| crystal | space group | method | result |
|---|---|---|---|
| Al3Zn2AuY3 | P-62m | GGA-PBEsol | volume of the conventional unit cell 178.2 Å³; number of atoms in the cell 9; volume per atom 19.80 Å³ |
| Pt2Pd3Fe2 | Cmmm | r2SCAN meta-GGA | volume of the conventional unit cell (Z = 2) 204.0 Å³; volume per atom 14.57 Å³ |
| Sn2Au2Sr | P4/nmm | GGA-PBEsol | volume of the conventional unit cell 245.6 Å³; number of formula units Z 2 |
| layered MoLiO2 | R-3m | revTPSS | volume of the conventional unit cell (hexagonal axes, Z = 3) 107.7 Å³; volume per atom 8.972 Å³ |
| Np2Pt3Si4 | P21/c | r2SCAN meta-GGA | volume of the conventional unit cell (Z = 2) 320.6 Å³; volume per atom 17.81 Å³ |
| Y2ScInN | P4/mmm | revTPSS | volume of the conventional unit cell 102.9 Å³; number of atoms in the cell 5; volume per atom 20.57 Å³ |
| strontium uranate | R-3m | GGA-PBEsol | volume of the conventional unit cell (hexagonal axes) 242.2 Å³; number of atoms in the cell 18 |
| Na2Y2S2TeSe | Amm2 | r²SCAN+D3(BJ) | volume of the conventional unit cell 395.4 Å³; number of formula units Z 2 |
| Al2GaP2As | I-4m2 | r2SCAN meta-GGA | volume of the conventional unit cell 254.1 Å³; number of formula units Z 2 |
| Hg6S5Se | P-4m2 | PBE+D3(BJ) | volume of the conventional unit cell (12 atoms) 320.9 Å³ |
| AlZr2C | R3m | PET-MAD-S 1.6 (machine-learned potential) | volume of the conventional unit cell (hexagonal axes, Z = 3) 208.9 Å³ |
| cubic perovskite potassium nickel trifluoride | - | GGA-PBEsol | volume of the conventional unit cell 64.16 Å³; number of atoms in the cell 5 |